Simulation summary

* CaSnZnCdO4 (Pm): PBEsol unit cell volume 129.0 Å³, number of formula units Z 1, volume per atom 16.12 Å³
* InGaAlN3 (indium gallium aluminum nitride) (No. 107): PBEsol unit cell volume 130.4 Å³, number of atoms in the cell 12
* Hf-Co-Sn compound HfCoSn (No. 189): r²SCAN unit cell volume 152.9 Å³, number of formula units Z 3, volume per atom 16.99 Å³
* Mg32MnRh31Si32 (magnesium manganese rhodium silicide) (No. 8): r²SCAN unit cell volume (Z = 2) 2943 Å³
* Cu2RhF6 (R-3): r2SCAN+D3(BJ) unit cell volume (hexagonal axes, Z = 3) 356.2 Å³, volume per atom 13.19 Å³
* TiWO5 (titanium tungsten oxide) (No. 107): r²SCAN unit cell volume 243.9 Å³, number of formula units Z 2
* RbSrBr3 (rubidium strontium bromide) (No. 62): r²SCAN unit cell volume (20 atoms) 775.6 Å³, volume per atom 38.78 Å³
* CdZn5S4Se2 (No. 156): PBEsol+D3(BJ)+U unit cell volume 237.7 Å³, number of atoms in the cell 12
* CaWO4 (calcium tungstate) (No. 13): PBEsol unit cell volume 153.3 Å³, number of atoms in the cell 12, volume per atom 12.78 Å³
* Ta-Li compound Ta3Li2 (No. 139): r2SCAN+D3(BJ) unit cell volume 169.8 Å³, number of atoms in the cell 10
* TlBeAsS3 (No. 64): r2SCAN+rVV10 unit cell volume (48 atoms) 1039 Å³, volume per atom 21.64 Å³
* TiV2MoSi2 (titanium vanadium molybdenum silicide) (No. 6): r²SCAN unit cell volume 83.18 Å³, number of formula units Z 1
* Ti2Te (titanium telluride) (No. 139): MS2 unit cell volume (Z = 2) 107.1 Å³
* YSc2Ga3N6 (yttrium scandium gallium nitride) (No. 8): PBEsol unit cell volume (24 atoms) 266.0 Å³, volume per atom 11.08 Å³
* Na2Ba (P63/mmc): LDA unit cell volume (12 atoms) 481.8 Å³
* fluorite-type platinum dialuminide (No. 225): PBE unit cell volume 210.0 Å³, number of atoms in the cell 12, volume per atom 17.50 Å³
* Y-Ti-Au compound YTiAu6 (No. 25): PBEsol unit cell volume (Z = 1) 142.4 Å³
* RaHf4S8 (radium hafnium sulfide) (No. 160): r²SCAN unit cell volume (hexagonal axes, Z = 3) 1076 Å³
* GeAl (No. 65): PET-OMAD-S (machine-learned potential) unit cell volume (Z = 2) 69.91 Å³
* WMoC (tungsten molybdenum carbide) (No. 160): PET-OMat-S (machine-learned potential) unit cell volume (hexagonal axes, 9 atoms) 112.4 Å³
* VW3Si8 (Immm): PBE unit cell volume (24 atoms) 323.3 Å³, volume per atom 13.47 Å³
* CsInB2N2 (P63/mmc): r²SCAN unit cell volume 594.5 Å³, number of formula units Z 4
* vacancy-ordered double perovskite cesium hafnium chloride: MACE-MPA-0 (machine-learned potential) unit cell volume (Z = 4) 1256 Å³
* HfCu2Si2 (hafnium copper silicide) (No. 129): r²SCAN unit cell volume (20 atoms) 286.6 Å³
* Cd2TeSe (P-4m2): r2SCAN+rVV10 unit cell volume (4 atoms) 125.7 Å³, volume per atom 31.42 Å³
* Ca2Al3Ge (calcium aluminum germanide) (No. 25): r²SCAN unit cell volume 144.5 Å³, number of formula units Z 1
* SrCaAuSb (strontium calcium gold antimonide) (No. 216): N12-SX unit cell volume 455.6 Å³, number of formula units Z 4, volume per atom 28.48 Å³
* diamond-cubic germanium (No. 227): GFN1-xTB (tight binding) unit cell volume (8 atoms) 195.2 Å³, volume per atom 24.40 Å³
* Fe-Co-Pd-Pt compound FeCoPd4Pt10 (No. 12): r²SCAN unit cell volume (32 atoms) 485.2 Å³
* CsZnI3 (Cmc21): PBEsol unit cell volume 843.9 Å³, number of atoms in the cell 20
* NaCl-type rubidium hydride: MACE-MPA-0 (a learned potential that was trained on PBE), at its own relaxed structure and not DFT's unit cell volume 214.8 Å³, number of atoms in the cell 8, volume per atom 26.85 Å³
* Mn2InCrO5 (manganese indium chromium oxide) (No. 194): PBE+U unit cell volume (Z = 2) 236.0 Å³, volume per atom 13.11 Å³